[r2SCAN] Hf3ZnN in Cmcm: resistivity times mean free path along worst axis = 27.6 ×10⁻¹⁶ Ω m²
[r2SCAN] Ca2Ag5Zn2 intermetallic in P4/mmm, No. 123: resistivity times mean free path along worst axis = 18.4 ×10⁻¹⁶ Ω m²
[r2SCAN+rVV10] Ba8CuN2 (barium copper nitride) in C2/m, No. 12: resistivity times mean free path along worst axis = 94.8 ×10⁻¹⁶ Ω m², spin polarisation of current = 28 %
[r2SCAN] YRh3Cu2 intermetallic in P6/mmm, No. 191: resistivity times mean free path along worst axis = 13.4 ×10⁻¹⁶ Ω m²